| Compound | Space group | Functional | Remark | Result |
|---|---|---|---|---|
| PbO (lead(II) oxide) | P4/ncc | HSE06+D3 | - | cell volume V (80 atoms) 1658 Å³; volume per atom 20.72 Å³ |
| Li3Au | Fm-3m | MACE-MPA-0 (machine-learned potential) | - | unit cell volume (Z = 4) 250.2 Å³; volume per atom 15.64 Å³ |
| MnGe₂Se₄ | Pnma | r2SCAN+rVV10 | - | unit-cell volume (Z = 4) 693.3 Å³ |
| La3HfSc2Ga6 | Cmmm | GGA-PBEsol | doubtful: it relaxed to a cell whose proportions differ from the given one's by over 8% | unit cell volume (Z = 2) 515.3 Å³ |
| α-cristobalite germanium dioxide | P4₁2₁2 | MACE-MPA-0 (machine-learned potential) | - | conventional cell volume 193.2 Å³; number of atoms in the cell 12; volume per atom 16.10 Å³ |
| orthorhombic MgSiN2 | Pna21 | GGA-PBE | - | conventional cell volume 175.1 Å³; number of atoms in the cell 16 |
| CuBa₄O₆ | I4/mmm | r2SCAN meta-GGA | - | volume of the unit cell 378.2 Å³; number of atoms in the cell 22 |
| Ga₂In₂Al₄Te₃Se₅ | Pm | MACE-MPA-0+D3(BJ) (machine-learned potential) | - | cell volume 447.5 Å³; number of formula units Z 1 |
| W2O3Se3 | Cmm2 | r2SCAN+D3(BJ)-ATM | - | unit cell volume 418.4 Å³; number of formula units Z 2 |
| Au₂AgSc₃ | P3̄m1 | r2SCAN meta-GGA | - | unit cell volume 234.2 Å³; number of atoms in the cell 12; volume per atom 19.52 Å³ |
| Mn₂BeCs₂Se₄ | P4₂/nnm | r2SCAN meta-GGA | - | unit cell volume (18 atoms) 521.6 Å³ |
| Cd2Nb2O7 | Fd-3m | r2SCAN+rVV10 | - | unit cell volume (Z = 8) 1112 Å³ |
| AgSb2Te4 | R-3m | r2SCAN+D3(BJ) | - | unit cell volume (hexagonal axes) 626.0 Å³; number of atoms in the cell 21 |
| MoNbTa₄ | P4/mmm | PET-MAD-S 1.6 (machine-learned potential) | - | unit cell volume 106.3 Å³; number of atoms in the cell 6 |
| HgPdSc₄ | P4/mmm | HSE06 hybrid DFT | - | volume of the unit cell (6 atoms) 131.2 Å³; volume per atom 21.87 Å³ |
| Pb₂BaCs₂Te₄ | C2/m | GGA-PBEsol | - | cell volume V 762.7 Å³; number of formula units Z 2 |
| V₂TaHfO₈ | C2/m | GGA-PBEsol | - | volume of the unit cell (Z = 2) 263.5 Å³; volume per atom 10.98 Å³ |
| AgRhSm₂ | Fm3̄m | GGA-PBE | - | unit cell volume (16 atoms) 372.8 Å³ |
| PdTlF₆ | P1̄ | r2SCAN+rVV10 | - | volume of the conventional unit cell (Z = 1) 109.1 Å³ |
| NiAg₂O₂ | P3̄m1 | r2SCAN meta-GGA | - | unit-cell volume (20 atoms) 249.8 Å³ |
| Ga₃S₄ | Fd3̄m | r2SCAN meta-GGA | - | volume of the unit cell 1069 Å³; number of atoms in the cell 56; volume per atom 19.09 Å³ |
| scheelite lutetium niobate | I4₁/a | GGA-PBEsol | - | unit cell volume 281.0 Å³; number of formula units Z 4 |
| orthorhombic copper germanate | Pmma | r2SCAN+U+rVV10 | - | cell volume V 116.4 Å³; number of formula units Z 2 |
| MgN₂O₆ | Pa3̄ | GGA-PBEsol | - | unit cell volume (Z = 4) 432.3 Å³ |